Computed values

Compound & Symmetry & System & Theory & Remark & Result \\
\hline
Ti$_2$Au$_3$ & #63 & - & vdW-DF & - & net magnetic moment 0.34 μB/atom \\
Mg$_3$CuSn & #51 & - & r²SCAN & - & plasma frequency 6.50 eV; rms Fermi velocity 10.0 ×10⁵ m/s; resistivity times mean free path 12.5 ×10⁻¹⁶ Ω m²; lowest plasma frequency 5.46 eV; highest plasma frequency 7.83 eV; resistivity times mean free path along best axis 9.46 ×10⁻¹⁶ Ω m² \\
Hf$_2$ZrNi$_2$AuZn$_3$ & #38 & - & r²SCAN & - & permittivity at 633 nm (ε1) 12; permittivity at 633 nm (ε2) 31 \\
Zr3Ti3Sn2Ga & P-62m & - & r2SCAN+SOC & - & volume 20.1 Å³/atom \\
SrPd$_2$Ga$_3$ & #191 & - & r²SCAN & doubtful & Drude plasma energy (along c) 5.465 eV \\
Sc5Sb2As2 & Cmce & - & r²SCAN & - & states at the Fermi level per eV per atom of its element (Sc 3d) 0.90; states at the Fermi level per eV per atom of its element (Sb 5s) 0.006; states at the Fermi level per eV per atom of its element (Sb 5p) 0.063; states at the Fermi level per eV per atom of its element (As 4s) 0.006; states at the Fermi level per eV per atom of its element (As 4p) 0.069 \\
Ni$_3$RhAs$_8$ & #10 & - & r²SCAN & - & elastic constant (C44) 56.9 GPa; elastic constant (C55) 101 GPa; elastic constant (C66) 98.2 GPa; elastic constant (C15) -3.6 GPa; elastic constant (C25) -1.6 GPa; elastic constant (C35) 3.2 GPa \\
Ca$_2$ZnGe$_2$O$_7$ & #113 & - & r²SCAN & - & powder d 0.21 pm/V; largest d with pump and harmonic polarised alike 0.29 pm/V; Miller ratio 0.022 pm/V \\
Al$_5$Sb$_3$Te$_3$ & #25 & - & r2SCAN + SOC & The undoped crystal's own electrons and holes change the coefficient by 10 μV/K or more up to 10¹⁸ per cm³ at 900 K, and the second set's often at heavier doping and lower temperature too. Those values hang on the gap, and on giving electrons and holes the same relaxation time. r2SCAN usually makes a gap too narrow. HSE06 gives these bands a gap of 1.43 eV & undoped Seebeck coefficient (600 K) -366 μV/K; undoped Seebeck coefficient (900 K) -303 μV/K \\
BaCuAl2 & R-3m & - & LDA & - & calculated band gap 0.00 eV \\
rhombohedral LaCuO$_3$ & - & - & r²SCAN & - & net magnetic moment 0.00 μB/atom \\
Hg3AsS4Br & P63mc & - & r²SCAN & - & gap slope with pressure -54.1 meV/GPa; calculated gap slope with log volume 1.12 eV; calculated least direct gap slope with log volume 0.81 eV; hydrostatic bulk modulus 20.8 GPa \\
Sr$_2$Cd$_4$AlInSi$_2$ & #5 & at 1.5 GPa & LDA & - & density of states within about 0.2 eV of the Fermi level 0.230 states/eV per atom \\
Ba$_2$Sr$_6$Ca & #12 & (100) surface, 6.2 Å film & r²SCAN & doubtful & density of states within about 0.2 eV of the Fermi level 1.915 states/eV per atom \\
Ba$_3$S$_4$I$_2$ & #15 & Te atom occupying an I lattice site, in equilibrium with the phases into which the crystal would decompose & r2SCAN+rVV10 with HSE06 band edges & - & formation energy with Fermi level at valence band top (charge +1) 0.52 eV; formation energy with Fermi level at valence band top (charge 0) 1.32 eV; formation energy with Fermi level at valence band top (charge -1) 2.14 eV \\
Ir$_3$S$_4$ & #12 & - & r²SCAN & - & shear modulus 96.8 GPa; Young's modulus 247 GPa; Poisson ratio 0.28; density 10.4 g/cm³; hydrostatic bulk modulus 185 GPa; universal anisotropy index 0.21 \\
NiCu$_2$Sn$_4$ & #12 & - & r²SCAN & - & field gradient Vzz (Ni) 0.80 ×10²¹ V/m²; field gradient's asymmetry (Ni) 0.76; quadrupole coupling size (Ni) 3.12 MHz; highest NQR line (Ni) 1.70 MHz; field gradient Vzz (Cu) 1.14 ×10²¹ V/m²; field gradient's asymmetry (Cu) 0.24 \\
Mg$_9$ZnIn$_2$ & #123 & - & r²SCAN & - & nearest neighbours (Mg–Mg) 3.03 Å; nearest neighbours (Mg–Zn) 3.03 Å; nearest neighbours (Mg–In) 3.12 Å \\
Y$_2$IrGe & #11 & - & r²SCAN & - & unscreened plasma energy of free electrons 2.88 eV; least unscreened plasma energy over polarisations 2.17 eV; lowest plasmon 14.95 eV; plasmonic quality −ε1/ε2 at 633 nm 0.05; sunlight absorbed by an opaque piece 45 %; daylight through a 10 nm film 31 % \\
rock-salt CrN & #225 & - & r²SCAN & - & electrons per atom (filled shells, Cr 3d) 4.4; band centre from the valence band top (filled shells, Cr 3d) -2.81 eV; electrons per atom (filled shells, N 2p) 4.3; band centre from the valence band top (filled shells, N 2p) -4.52 eV \\
BiAu$_5$S$_4$ & #2 & - & r2SCAN + SOC & - & r2SCAN gap with the coupling 0.00 eV \\
KRaAmWO$_6$ & #216 & - & r²SCAN & - & magnetisation 0.45 T \\
Y8AsP3Te4 & R-3m & - & r2SCAN+rVV10 & - & interband ε2 (3 eV) 6.8; interband ε2 (5 eV) 9.9 \\
BaNi$_2$Ir & #166 & - & r2SCAN + SOC & - & spin magnetisation 0.11 T \\